Computed values

crystal, space group, functional, result
AgAlO2, I-42d, DFT (LDA), cell volume (Z = 4) 193.8 Å³
SrZnGe2O6, R-3, DFT (PBEsol), "cell volume V (hexagonal axes, Z = 3) 396.4 Å³"
ordered Mg0.8Zn0.2Se0.2Te0.8, I-4m2, AM05, cell volume V (20 atoms) 625.2 Å³; volume per atom 31.26 Å³
CaZrTi2O7, P-1, hybrid DFT (HSE06), unit cell volume 504.2 Å³; number of formula units Z 4
Ba3OS2, P-3m1, hybrid DFT (HSE06), conventional cell volume (6 atoms) 170.7 Å³; volume per atom 28.45 Å³
SrPSe3, P21/c, DFT (PBE), unit-cell volume 557.2 Å³; number of formula units Z 4
LaBiAl2O6, P4_2/mcm, DFT (r2SCAN), unit cell volume 215.9 Å³; number of atoms in the cell 20; volume per atom 10.79 Å³
YAgCdF6, P-6, DFT (r2SCAN), cell volume V (Z = 1) 112.4 Å³; volume per atom 12.49 Å³
Mo3Cr3Ge2, R32, DFT (PBEsol), "conventional cell volume (hexagonal axes, 24 atoms) 318.9 Å³; volume per atom 13.29 Å³"
ordered Si0.5Ge0.125Sn0.375, Cm, PET-OMat-S (machine-learned potential), volume of the conventional unit cell 419.5 Å³; number of atoms in the cell 16
CaPdZn2Ge, Imm2, DFT (r2SCAN), unit cell volume 186.3 Å³; number of formula units Z 2; volume per atom 18.63 Å³
Al3Te2Se, C2/m, DFT (PBEsol), volume of the conventional unit cell 273.1 Å³; number of formula units Z 2; volume per atom 22.76 Å³
Nd3O3(BO3), Cmc2_1, DFT (PBE), cell volume (40 atoms) 582.0 Å³
C16H12Se2, P21, HSE06+D3, volume of the unit cell 665.1 Å³; number of atoms in the cell 60
NaLi3Cl4, Pm-3m, PET-OMAD-S (machine-learned potential), unit-cell volume 143.6 Å³; number of formula units Z 1; volume per atom 17.95 Å³
CoNiSi2, Pmn2_1, MACE-MPA-0 (machine-learned potential), unit cell volume (Z = 2) 94.49 Å³